DFT results

Compound & Symmetry & System & Method & Remark & Result & experiment \\
\hline
AlB$_{2}$Li$_{3}$O$_{6}$ & No. 2 & at 300 K & DFT-r2SCAN & - & phonon thermal conductivity (κ$_{ph}$) 5.3 W m-1 K-1; monoisotopic lattice thermal conductivity 5.4 W m-1 K-1; lattice thermal conductivity of a polycrystal with 100 nm grains 3.9 W m-1 K-1; lattice contribution to the thermal diffusivity 2.0 mm²/s; ρc_v 2.65 MJ/(m³ K); C$_{v}$-weighted anharmonic phonon linewidth as % of frequency 2.6 & - \\
SSe$_{2}$Sr$_{3}$ & No. 164 & at 600 K & r²SCAN+rVV10 & - & phonon thermal conductivity (κ$_{ph}$) 4.0 W m-1 K-1; monoisotopic lattice thermal conductivity 4.0 W m-1 K-1; lattice thermal conductivity of a polycrystal with 100 nm grains 3.1 W m-1 K-1; lattice contribution to the thermal diffusivity 2.8 mm²/s; ρc_v 1.40 MJ/(m³ K); C$_{v}$-weighted anharmonic phonon linewidth as % of frequency 2.2 & - \\
Mo$_{9}$Se$_{11}$ & No. 176 & at 300 K & DFT-r2SCAN & metallic, and in good metals electrons carry most of the heat; the lattice part leaves out scattering by electrons, so may be too high & phonon thermal conductivity (κ$_{ph}$) 2.1 W m-1 K-1; monoisotopic lattice thermal conductivity 2.1 W m-1 K-1; lattice thermal conductivity of a polycrystal with 100 nm grains 1.2 W m-1 K-1; lattice contribution to the thermal diffusivity 1.3 mm²/s; ρc_v 1.61 MJ/(m³ K); C$_{v}$-weighted anharmonic phonon linewidth as % of frequency 1.7 & - \\
MnO$_{5}$PV & No. 2 & at 300 K & r²SCAN+U & - & phonon thermal conductivity (κ$_{ph}$) 7.2 W m-1 K-1; monoisotopic lattice thermal conductivity 7.2 W m-1 K-1; lattice thermal conductivity of a polycrystal with 100 nm grains 4.8 W m-1 K-1; lattice contribution to the thermal diffusivity 2.9 mm²/s; ρc_v 2.46 MJ/(m³ K); C$_{v}$-weighted anharmonic phonon linewidth as % of frequency 1.4 & - \\
F$_{6}$MgO$_{2}$V$_{2}$ & No. 1 & at 600 K & r²SCAN+U & - & phonon thermal conductivity (κ$_{ph}$) 1.9 W m-1 K-1; monoisotopic lattice thermal conductivity 1.9 W m-1 K-1; lattice thermal conductivity of a polycrystal with 100 nm grains 1.8 W m-1 K-1; lattice contribution to the thermal diffusivity 0.68 mm²/s; ρc_v 2.85 MJ/(m³ K); C$_{v}$-weighted anharmonic phonon linewidth as % of frequency 6.6 & - \\
Hf$_{2}$N$_{2}$Se & No. 194 & at 300 K & DFT-r2SCAN & - & κ$_{L}$,a 21 W m-1 K-1; b-axis lattice thermal conductivity 21 W m-1 K-1; LTC along the c-axis 9.0 W m-1 K-1 & - \\
CrF$_{6}$In$_{2}$ & No. 2 & at 300 K & r²SCAN+U & - & κ$_{L}$,a 1.7 W m-1 K-1; b-axis lattice thermal conductivity 1.2 W m-1 K-1; LTC along the c-axis 2.0 W m-1 K-1 & - \\
vuagnatite (AlCaHO$_{5}$Si) & - & at 300 K & DFT-r2SCAN & - & phonon thermal conductivity (κ$_{ph}$) 8.1 W m-1 K-1; monoisotopic lattice thermal conductivity 8.2 W m-1 K-1; lattice thermal conductivity of a polycrystal with 100 nm grains 5.5 W m-1 K-1; lattice contribution to the thermal diffusivity 3.1 mm²/s; ρc_v 2.63 MJ/(m³ K); C$_{v}$-weighted anharmonic phonon linewidth as % of frequency 1.2 & - \\
C40 molybdenum disilicide & - & at 300 K & DFT-r2SCAN & - & κ$_{L}$,a 16 W m-1 K-1; b-axis lattice thermal conductivity 16 W m-1 K-1; LTC along the c-axis 25 W m-1 K-1 & MoSi2 (I4/mmm): thermal conductivity = 49 W/(m K) (ceramic, 293 K) \\
BaO$_{8}$PtV$_{2}$ & No. 147 & at 300 K & DFT-r2SCAN & - & phonon thermal conductivity (κ$_{ph}$) 2.3 W m-1 K-1; monoisotopic lattice thermal conductivity 2.4 W m-1 K-1; lattice thermal conductivity of a polycrystal with 100 nm grains 1.9 W m-1 K-1; lattice contribution to the thermal diffusivity 1.1 mm²/s; ρc_v 2.10 MJ/(m³ K); C$_{v}$-weighted anharmonic phonon linewidth as % of frequency 2.7 & - \\
S$_{2}$SeSr$_{3}$ & No. 164 & at 600 K & r²SCAN+rVV10 & - & κ$_{L}$,a 3.7 W m-1 K-1; b-axis lattice thermal conductivity 3.7 W m-1 K-1; LTC along the c-axis 3.6 W m-1 K-1 & - \\
In$_{4}$MnS$_{8}$Zn & No. 8 & at 300 K & r²SCAN+rVV10 & - & phonon thermal conductivity (κ$_{ph}$) 4.9 W m-1 K-1; monoisotopic lattice thermal conductivity 4.9 W m-1 K-1; lattice thermal conductivity of a polycrystal with 100 nm grains 3.0 W m-1 K-1; lattice contribution to the thermal diffusivity 3.0 mm²/s; ρc_v 1.64 MJ/(m³ K); C$_{v}$-weighted anharmonic phonon linewidth as % of frequency 2.2 & - \\
BiIn$_{2}$O$_{8}$Sb & No. 65 & at 300 K & DFT-r2SCAN & - & phonon thermal conductivity (κ$_{ph}$) 19 W m-1 K-1; monoisotopic lattice thermal conductivity 19 W m-1 K-1; lattice thermal conductivity of a polycrystal with 100 nm grains 11 W m-1 K-1; lattice contribution to the thermal diffusivity 7.6 mm²/s; ρc_v 2.49 MJ/(m³ K); C$_{v}$-weighted anharmonic phonon linewidth as % of frequency 1.1 & - \\
Ag$_{2}$GeSe$_{4}$Zn & No. 82 & at 300 K & DFT-r2SCAN & - & phonon thermal conductivity (κ$_{ph}$) 0.56 W m-1 K-1; monoisotopic lattice thermal conductivity 0.57 W m-1 K-1; lattice thermal conductivity of a polycrystal with 100 nm grains 0.51 W m-1 K-1; lattice contribution to the thermal diffusivity 0.35 mm²/s; ρc_v 1.60 MJ/(m³ K); C$_{v}$-weighted anharmonic phonon linewidth as % of frequency 5.9 & - \\
Cr$_{3}$O$_{8}$Zn$_{2}$ & No. 186 & at 600 K & r²SCAN+U & - & phonon thermal conductivity (κ$_{ph}$) 3.9 W m-1 K-1; monoisotopic lattice thermal conductivity 4.0 W m-1 K-1; lattice thermal conductivity of a polycrystal with 100 nm grains 3.2 W m-1 K-1; lattice contribution to the thermal diffusivity 1.1 mm²/s; ρc_v 3.67 MJ/(m³ K); C$_{v}$-weighted anharmonic phonon linewidth as % of frequency 4.0 & - \\
LaO$_{7}$TaY$_{2}$ & No. 63 & at 600 K & DFT-r2SCAN & - & κ$_{L}$,a 2.2 W m-1 K-1; b-axis lattice thermal conductivity 2.0 W m-1 K-1; LTC along the c-axis 2.9 W m-1 K-1 & - \\
WTeSe & P-3m1 & at 300 K & r²SCAN+rVV10 & - & κ$_{L}$,a 38 W m-1 K-1; b-axis lattice thermal conductivity 38 W m-1 K-1; LTC along the c-axis 1.2 W m-1 K-1 & - \\
BiO$_{3}$Rh & No. 161 & at 300 K & DFT-r2SCAN & - & κ$_{L}$,a 9.7 W m-1 K-1; b-axis lattice thermal conductivity 9.7 W m-1 K-1; LTC along the c-axis 10 W m-1 K-1 & - \\
perovskite dysprosium manganite & - & at 300 K & r²SCAN+U & - & κ$_{L}$,a 5.0 W m-1 K-1; b-axis lattice thermal conductivity 6.4 W m-1 K-1; LTC along the c-axis 5.5 W m-1 K-1 & - \\
MoO$_{6}$ScSn & No. 102 & at 600 K & r²SCAN+U & - & κ$_{L}$,a 6.4 W m-1 K-1; b-axis lattice thermal conductivity 6.4 W m-1 K-1; LTC along the c-axis 6.5 W m-1 K-1 & - \\
O$_{7}$P$_{2}$V & No. 15 & at 300 K & r²SCAN+U & - & κ$_{L}$,a 7.2 W m-1 K-1; b-axis lattice thermal conductivity 6.3 W m-1 K-1; LTC along the c-axis 7.5 W m-1 K-1 & - \\
Ca2OsH6 & Fm-3m & at 300 K & DFT-r2SCAN & - & phonon thermal conductivity (κ$_{ph}$) 14 W m-1 K-1; monoisotopic lattice thermal conductivity 15 W m-1 K-1; lattice thermal conductivity of a polycrystal with 100 nm grains 9.4 W m-1 K-1; lattice contribution to the thermal diffusivity 7.4 mm²/s; ρc_v 1.95 MJ/(m³ K) & - \\
zinc-blende BePo & F-43m & at 300 K & DFT-r2SCAN & - & phonon thermal conductivity (κ$_{ph}$) 49 W m-1 K-1; monoisotopic lattice thermal conductivity 49 W m-1 K-1; lattice thermal conductivity of a polycrystal with 100 nm grains 17 W m-1 K-1; lattice contribution to the thermal diffusivity 35 mm²/s; ρc_v 1.40 MJ/(m³ K); C$_{v}$-weighted anharmonic phonon linewidth as % of frequency 0.61 & - \\
HgZnS2 & Pna21 & at 300 K & DFT-r2SCAN & - & κ$_{L}$,a 1.2 W m-1 K-1; b-axis lattice thermal conductivity 1.3 W m-1 K-1; LTC along the c-axis 1.2 W m-1 K-1 & - \\
Co$_{3}$La$_{4}$MnO$_{12}$ & No. 2 & at 300 K & r²SCAN+U & - & phonon thermal conductivity (κ$_{ph}$) 3.9 W m-1 K-1; monoisotopic lattice thermal conductivity 3.9 W m-1 K-1; lattice thermal conductivity of a polycrystal with 100 nm grains 3.0 W m-1 K-1; lattice contribution to the thermal diffusivity 1.3 mm²/s; ρc_v 2.88 MJ/(m³ K); C$_{v}$-weighted anharmonic phonon linewidth as % of frequency 2.7 & - \\
KBS2O8 & P4/ncc & at 600 K & DFT-r2SCAN & - & κ$_{L}$,a 0.74 W m-1 K-1; b-axis lattice thermal conductivity 0.74 W m-1 K-1 & - \\
Y2CS & R-3m & at 600 K & DFT-r2SCAN & - & phonon thermal conductivity (κ$_{ph}$) 5.6 W m-1 K-1; monoisotopic lattice thermal conductivity 5.6 W m-1 K-1; lattice thermal conductivity of a polycrystal with 100 nm grains 4.4 W m-1 K-1; lattice contribution to the thermal diffusivity 2.7 mm²/s; ρc_v 2.10 MJ/(m³ K); C$_{v}$-weighted anharmonic phonon linewidth as % of frequency 3.4 & - \\
MgO$_{3}$Sn$_{2}$ & No. 62 & at 600 K & DFT-r2SCAN & - & κ$_{L}$,a 1.5 W m-1 K-1; b-axis lattice thermal conductivity 3.0 W m-1 K-1; LTC along the c-axis 1.6 W m-1 K-1 & - \\
PtGeSe & Pca21 & at 300 K & DFT-r2SCAN & - & κ$_{L}$,a 16 W m-1 K-1; b-axis lattice thermal conductivity 12 W m-1 K-1; LTC along the c-axis 17 W m-1 K-1 & - \\
W & Pm-3n & at 600 K & DFT-r2SCAN & metallic, and in good metals electrons carry most of the heat; by r2SCAN, their part is 58 W/(m K) at 300 K; the lattice part leaves out scattering by electrons, so may be too high & phonon thermal conductivity (κ$_{ph}$) 34 W m-1 K-1; monoisotopic lattice thermal conductivity 36 W m-1 K-1; lattice thermal conductivity of a polycrystal with 100 nm grains 21 W m-1 K-1; lattice contribution to the thermal diffusivity 14 mm²/s; ρc_v 2.54 MJ/(m³ K); C$_{v}$-weighted anharmonic phonon linewidth as % of frequency 0.22 & - \\
BaUP2S8 & P42/mbc & at 300 K & r²SCAN+rVV10 & - & κ$_{L}$,a 1.4 W m-1 K-1; b-axis lattice thermal conductivity 1.4 W m-1 K-1; LTC along the c-axis 2.2 W m-1 K-1 & - \\
AgErO$_{8}$W$_{2}$ & No. 12 & at 600 K & DFT-r2SCAN & - & phonon thermal conductivity (κ$_{ph}$) 1.1 W m-1 K-1; monoisotopic lattice thermal conductivity 1.1 W m-1 K-1; lattice thermal conductivity of a polycrystal with 100 nm grains 1.0 W m-1 K-1; lattice contribution to the thermal diffusivity 0.36 mm²/s; ρc_v 3.04 MJ/(m³ K); C$_{v}$-weighted anharmonic phonon linewidth as % of frequency 6.3 & - \\